{"compound": "IrAgZn2", "space_group": "Fm-3m", "method": "r2SCAN", "energy above the convex hull [meV atom⁻¹]": 93, "energy of cohesion [eV/atom]": 3.36, "density of states at the Fermi level [per eV per atom]": 0.32, "band value of the electronic specific heat coefficient [mJ/(mol K²)]": 3.04, "density [g/cm³]": 12.47, "ΔHf (incl. SOC) [eV/atom]": -0.118}
{"compound": "Pb2PuI6", "space_group": "C2/m, monoclinic", "method": "r2SCAN+rVV10", "energy above the convex hull [meV atom⁻¹]": 55, "energy of cohesion [eV/atom]": 3.01, "density of states at the Fermi level [per eV per atom]": 0.09, "band value of the electronic specific heat coefficient [mJ/(mol K²)]": 1.80, "density [g/cm³]": 6.17, "ΔHf (incl. SOC) [eV/atom]": -0.853}
{"compound": "Mo3AuN", "space_group": "Pm-3m, cubic", "method": "r2SCAN", "energy above the convex hull [meV atom⁻¹]": 123, "energy of cohesion [eV/atom]": 5.12, "density of states at the Fermi level [per eV per atom]": 0.82, "band value of the electronic specific heat coefficient [mJ/(mol K²)]": 9.70, "density [g/cm³]": 11.93, "ΔHf (incl. SOC) [eV/atom]": -0.112}
{"compound": "Ba6Sn2OS", "space_group": "Fm-3m, cubic", "method": "r2SCAN+rVV10", "energy above the convex hull [meV atom⁻¹]": 89, "energy of cohesion [eV/atom]": 4.10, "density of states at the Fermi level [per eV per atom]": 0.02, "band value of the electronic specific heat coefficient [mJ/(mol K²)]": 0.5, "density [g/cm³]": 5.03, "ΔHf (incl. SOC) [eV/atom]": -1.475}
{"compound": "Ag5Au12Al2", "space_group": "Immm, orthorhombic", "method": "r2SCAN", "energy above the convex hull [meV atom⁻¹]": 16, "energy of cohesion [eV/atom]": 3.43, "density of states at the Fermi level [per eV per atom]": 0.27, "band value of the electronic specific heat coefficient [mJ/(mol K²)]": 12.2, "density [g/cm³]": 14.81, "ΔHf (incl. SOC) [eV/atom]": -0.136}
{"compound": "Ti3NbMn", "space_group": "C2/m, monoclinic", "method": "r2SCAN", "energy above the convex hull [meV atom⁻¹]": 42, "energy of cohesion [eV/atom]": 4.75, "density of states at the Fermi level [per eV per atom]": 1.00, "band value of the electronic specific heat coefficient [mJ/(mol K²)]": 11.80, "density [g/cm³]": 6.14}
{"compound": "Y3Pd2Cu4", "space_group": "C2/m, monoclinic", "method": "r2SCAN", "energy above the convex hull [meV atom⁻¹]": 59, "energy of cohesion [eV/atom]": 4.48, "density of states at the Fermi level [per eV per atom]": 0.62, "band value of the electronic specific heat coefficient [mJ/(mol K²)]": 13.14, "density [g/cm³]": 7.18}
{"compound": "CaLaY2Fe", "space_group": "P4/mmm, tetragonal", "method": "r2SCAN", "energy above the convex hull [meV atom⁻¹]": 180, "energy of cohesion [eV/atom]": 3.61, "density of states at the Fermi level [per eV per atom]": 0.73, "band value of the electronic specific heat coefficient [mJ/(mol K²)]": 8.55, "density [g/cm³]": 4.19}
{"compound": "Sc2MoGe2", "space_group": "P4/mbm, tetragonal", "method": "r2SCAN", "energy above the convex hull [meV atom⁻¹]": 61, "energy of cohesion [eV/atom]": 4.96, "density of states at the Fermi level [per eV per atom]": 0.37, "band value of the electronic specific heat coefficient [mJ/(mol K²)]": 4.35, "density [g/cm³]": 6.11}
{"compound": "Bi2ZrF11", "space_group": "Ibam", "method": "r2SCAN", "energy above the convex hull [meV atom⁻¹]": 83, "energy of cohesion [eV/atom]": 4.32, "density of states at the Fermi level [per eV per atom]": 0.23, "band value of the electronic specific heat coefficient [mJ/(mol K²)]": 7.4, "density [g/cm³]": 5.43, "ΔHf (incl. SOC) [eV/atom]": -2.810}
{"compound": "Pt5SiSb", "space_group": "P4/mmm", "method": "r2SCAN", "energy above the convex hull [meV atom⁻¹]": 58, "energy of cohesion [eV/atom]": 5.53, "density of states at the Fermi level [per eV per atom]": 0.43, "band value of the electronic specific heat coefficient [mJ/(mol K²)]": 7.14, "density [g/cm³]": 16.55, "ΔHf (incl. SOC) [eV/atom]": -0.387}
{"compound": "Lu3Cu4Si4", "space_group": "Immm, orthorhombic", "method": "r2SCAN", "energy above the convex hull [meV atom⁻¹]": 0.0, "energy of cohesion [eV/atom]": 4.95, "density of states at the Fermi level [per eV per atom]": 0.20, "band value of the electronic specific heat coefficient [mJ/(mol K²)]": 5.1, "density [g/cm³]": 8.51}